Computed values

BiCu$_2$In (space group Pmm2) by DFT-LDA -> unit-cell volume 75.48 Å³, number of atoms in the cell 4
Al$_4$CuIr (space group I422) by MS-PBEl -> unit-cell volume (Z = 2) 181.4 Å³, volume per atom 15.11 Å³
AlBr$_6$Sc (space group R-3) by PET-OMat-S (machine-learned potential) -> unit-cell volume (hexagonal axes) 676.5 Å³, number of atoms in the cell 24
BrINa$_2$ (space group R-3m) by SevenNet-l3i5 (machine-learned potential) -> unit-cell volume (hexagonal axes) 374.7 Å³, number of atoms in the cell 12, volume per atom 31.23 Å³
half-Heusler NiSnTi (space group F-43m) by optB88-vdW -> unit-cell volume 209.0 Å³, number of atoms in the cell 12
HfNa$_2$S$_3$ (space group C2/c) by r2SCANh -> unit-cell volume (Z = 8) 994.1 Å³
Ir2Se2BrCl (space group Pmc21) by r2SCAN+rVV10 -> unit-cell volume 265.4 Å³, number of atoms in the cell 12
Cr$_4$Ir$_4$Rh$_5$ (space group I4/m) by r2SCAN meta-GGA -> unit-cell volume (Z = 2) 355.7 Å³, volume per atom 13.68 Å³
Pb$_3$S$_5$Zn$_2$ (space group I4/mmm) by HSE06 hybrid DFT -> unit-cell volume (20 atoms) 465.4 Å³, volume per atom 23.27 Å³
TaZr4W5 (space group P4/mmm) by HSE06 hybrid DFT -> unit-cell volume 182.3 Å³, number of atoms in the cell 10
AgAuLa$_6$O$_{12}$ (space group C2/m) by GGA-PBEsol -> unit-cell volume (40 atoms) 603.6 Å³
inverse perovskite AlNSc$_3$ by HSE06 hybrid DFT -> unit-cell volume (Z = 1) 85.03 Å³
AlSb (space group F-43m) by GGA-PBE -> unit-cell volume 241.1 Å³, number of atoms in the cell 8, volume per atom 30.14 Å³
Bi$_3$Ge$_4$S$_4$SbTe$_6$ (space group Cm) by rev-vdW-DF2 -> unit-cell volume (Z = 2) 1023 Å³
Pd7Cu (space group I4/mmm) by GFN1-xTB (tight binding) -> unit-cell volume 247.3 Å³, number of formula units Z 2, volume per atom 15.45 Å³
CuLaY$_4$ (space group P4/mmm) by SevenNet-0 (machine-learned potential) -> unit-cell volume 178.3 Å³, number of formula units Z 1
AgCoP (space group P4/nmm) by HSE06 hybrid DFT -> unit-cell volume 84.13 Å³, number of atoms in the cell 6
Cs2PtH4 (space group I4/mmm) by GGA-PBEsol -> unit-cell volume 322.7 Å³, number of formula units Z 2
COV$_2$ (space group P6$_3$/mmc) by GGA-PBEsol -> unit-cell volume 71.72 Å³, number of formula units Z 2
B$_6$Ba (space group Pm-3m) by r2SCAN+D3 -> unit-cell volume (Z = 1) 76.93 Å³
GeNi$_2$Pd$_3$Si$_2$V (space group Pm) by SevenNet-l3i5 (machine-learned potential) -> unit-cell volume 122.5 Å³, number of formula units Z 1, volume per atom 13.61 Å³
Ba$_4$O$_{10}$Ti$_3$ (space group I4/mmm) by GGA-PBEsol -> unit-cell volume 460.5 Å³, number of atoms in the cell 34
monoclinic ClKO$_3$ by vdW-DF3-opt2 -> unit-cell volume (Z = 2) 167.4 Å³
AlB2-type B$_2$Y by r2SCAN0 -> unit-cell volume (3 atoms) 36.18 Å³, volume per atom 12.06 Å³
O$_3$PbTh (space group P2$_1$/m) by r2SCAN meta-GGA -> unit-cell volume (Z = 4) 350.0 Å³
Cu$_2$Sc$_3$Zn (space group P4/mmm) by r2SCAN meta-GGA -> unit-cell volume (Z = 1) 104.7 Å³
CaCdCl$_4$ (space group C2/m) by PBE+D3(BJ) -> unit-cell volume 312.1 Å³, number of formula units Z 2
Br$_2$Cs$_2$MnO$_6$V$_2$ (space group Cmm2) by r2SCAN+U -> unit-cell volume 579.8 Å³, number of atoms in the cell 26, volume per atom 22.30 Å³
GaInPSb (space group Pmm2) by GGA-PBEsol -> unit-cell volume 107.4 Å³, number of atoms in the cell 4
LiNb$_2$RbS$_6$ (space group R32) by GGA-PBEsol -> unit-cell volume (hexagonal axes, 30 atoms) 624.0 Å³, volume per atom 20.80 Å³
Zn2SiO4 (space group I-42d) by HSE06 hybrid DFT -> unit-cell volume (28 atoms) 319.8 Å³
Au$_2$I$_5$Li$_3$ (space group C222) by r2SCAN+rVV10 -> unit-cell volume 1305 Å³, number of atoms in the cell 40